Simulation summary

crystal, symmetry, case, observed, method, result
Rb2ReF7, C2/c, -, -, r2SCAN shifted to the HSE06 gap, "direct absorption onset at α = 1 μm⁻¹ 6.97 eV; theoretical energy difference ΔE (absorption onset minus band gap) 3.32 eV; direct absorption onset at α = 10 μm⁻¹ 7.33 eV; α_direct at λ = 589 nm 0.00 per μm; ideal solar cell efficiency η (thickness L = 0.5 μm, direct absorption) 0.2 %"
IBr₃Cl, "P1, no. 1", -, -, r2SCAN+rVV10, theoretical minimum direct band gap with spin-orbit coupling 1.25 eV
Pu₂SnCl₈, "C2/m, no. 12", -, -, r2SCAN+rVV10, number of 6d electrons per plutonium atom in filled states 1.8; number of 5f electrons per plutonium atom in filled states 5.2; Pu 5f-band center vs. VBM (occupied states) -0.77 eV; number of 5s electrons per tin atom in filled states 2.0; Sn 5s-band center vs. VBM (occupied states) -5.33 eV; number of 5p electrons per tin atom in filled states 1.3
Rh₅Ir₆Cu, "Immm, no. 71", -, -, r2SCAN, unscreened Drude plasma energy 4.67 eV; smallest eigenvalue of the unscreened plasma frequency tensor 4.29 eV; −ε1/ε2 at 633 nm 0.90; solar absorptivity of the opaque material 19 %; luminous transmittance T_lum for a 10 nm thin film 9 %; width of the hyperbolic region 0.00 eV
Hf2MoO6, P-1, -, -, r2SCAN+U, "phonon mean free path at 50% cumulative lattice thermal conductivity at 300 K (BTE, r2SCAN+U) 73.7 nm; Γ_4ph/Γ_total of heat-carrying phonons at 300 K (r2SCAN+U, BTE) 2.3 %"
zinc monoselenide, "P4₂/mnm, no. 136", -, "ZnSe (phase not stated): hole mass = 0.6 m_e (300 K, zincblende and wurtzite not distinguished); ZnSe (zincblende, F-43m): hole mass = 0.6 m_e", r2SCAN, ab-plane hole mass 1.1 mₑ; hole effective mass along c 1.2 mₑ
C₆H₁₀Cl₂N₂, "P-1, no. 2", -, -, r2SCAN+rVV10, effective mass of electrons 5.40 mₑ
Sb₂F₇, "P2₁/m, no. 11", -, -, r2SCAN + spin-orbit coupling, spin splitting ΔEVB 0.00 meV; valence-band spin-splitting coefficient α 0.00 eV Å; magnitude of the conduction-band spin splitting 0.00 meV; SOC-induced spin-splitting parameter α (conduction band) 0.00 eV Å
As₂SO₆, "P2₁2₁2, no. 18", -, -, r2SCAN+rVV10, highest lattice vibrational frequency 1304 cm⁻¹; highest LO phonon frequency at Γ 1304 cm⁻¹; centroid of the phonon DOS 445 cm⁻¹; Debye temperature from the first moment of the phonon density of states 853 K; widest phononic band gap 121 cm⁻¹; zero-point energy (ZPE) 82.7 meV/atom
WIr₂Ni, "I4/mmm, no. 139", -, -, HISS, lowest zone-centre optic mode frequency (negative when imaginary) 121.2 cm⁻¹
TiW₇, "Im-3m, no. 229", "point defect Vac_W× (next to 2 Ti and 6 W), supercell size: 32 atoms", -, r2SCAN, average outward relaxation of the first-neighbor shell around the defect -0.047 Å; largest host-atom relaxation distance 0.083 Å
LiSr₈, "I4/mmm, no. 139", -, -, r2SCAN, cohesive energy 1.73 eV per atom; mass per unit volume 2.49 g/cm^3